Computed values

When BaCaMn2O5 (P4/mmm) is calculated with r2SCAN+U, the isochoric specific heat capacity (298 K) is 0.495 J/g·K.
When RbNb$_2$PS$_{10}$ (Pc) is calculated with r²SCAN, the isochoric specific heat capacity (298 K) is 0.481 J/g·K.
We ran r2SCAN+U+rVV10 on CdI2-type cobaltous bromide and found that its isochoric specific heat capacity (298 K) is 0.330 J/g·K.
When ErCoO3 (Pnma) is calculated with r2SCAN+U, the isochoric specific heat capacity (298 K) is 0.337 J/g·K.